Sc2NbRh5B2 (space group P4/mbm)
functional: DFT-r2SCAN
Re εr at 633 nm wavelength: 11
imaginary part of the dielectric constant at a wavelength of 633 nm: 21

rutile tin dioxide, In-for-Sn substitution (InSn)
functional: the study of a defect in DD-RSH-CAM (with r2SCAN's lattice and size correction)
donor level below the CBM (DD-RSH-CAM): 3.40 eV
DD-RSH-CAM acceptor transition level of the defect relative to the valence band maximum: 1.82 eV
deepest defect level from the nearest band edge (DD-RSH-CAM): 1.82 eV

LiV₄O₅F₇ (space group P1)
functional: r2SCAN+U
ΔEf: -2.8 eV/atom

TiV₂Ru (space group Immm)
functional: DFT-r2SCAN
Ti 3d partial density of states at the Fermi level per eV per Ti atom: 0.43
V 3d partial density of states at the Fermi level per eV per V atom: 0.61
Ru 4d partial density of states at the Fermi level per eV per Ru atom: 0.14

Rb₂UOCl₅ (space group I4mm)
functional: r2SCAN+U shifted to the HSE06 gap
long-wavelength limit of the optical refractive index n∞: 1.68
high-frequency dielectric constant ε∞: 2.82
index of refraction n for 589 nm light: 1.70
birefringence in the long-wavelength limit: 0.028
birefringence Δn at 589 nm: 0.027
Abbe number Vd: 37

LiVTe₂ (space group P6₃/mmc)
functional: DFT-HSE06
lowest optical-branch frequency at the BZ center (negative for an imaginary mode): 35.97 cm^-1

Cs₂BiInCl₆ (space group P2₁/c)
functional: r2SCAN+rVV10
minimum bismuth–chlorine bond distance d_min: 2.71 Å
minimum indium–chlorine bond distance d_min: 2.98 Å
minimum cesium–chlorine bond distance d_min: 3.49 Å

alpha-alumina, C–F complex (CAl–FO)
functional: PBE0
remark: C_Al–F_O(-3) has rearranged away from the named sites; C_Al–F_O(-4) can rearrange into a lower defect; C_Al–F_O(-4) has rearranged away from the named sites; C_Al–F_O(-4) may not be converged; C_Al–F_O can rearrange into a lower defect
E(3-/4-) - E_VBM: 6.96 eV